Simulation summary

r²SCAN with HSE06 band edges run on wolframite-type ScNbO4 (#13), V(Nb) (remark: further charges may be stable) finished: zero phonon line (hole capture at charge -2) = 2.59 eV, mean phonon energy (hole capture at charge -2) = 21 meV
r²SCAN + spin-orbit coupling run on rhombohedral As2Te2Se (#166), n-type carriers (remark: The undoped crystal's own electrons and holes change the coefficient by 10 μV/K or more up to 10¹⁸ per cm³ at 600 K and up to 10¹⁹ at 900 K, and the second set's often at heavier doping and lower temperature too. Those values hang on the gap, and on giving electrons and holes the same relaxation time. r2SCAN usually makes a gap too narrow. HSE06 gives these bands a gap of 0.61 eV) finished: Seebeck coefficient at 300 K (doping 1e+18 per cm³) = -265 μV/K, Seebeck coefficient at 300 K (doping 1e+19 per cm³) = -142 μV/K, Seebeck coefficient at 300 K (doping 1e+20 per cm³) = -85 μV/K, Seebeck coefficient at 300 K (doping 1e+21 per cm³) = -53 μV/K